DFT results

* SrCaNI (No. 187), ordered, space group P3m1, 0% unlike pairs: HSE06 hybrid DFT total-energy difference E − E(ordered P63mc) 0.795 meV/atom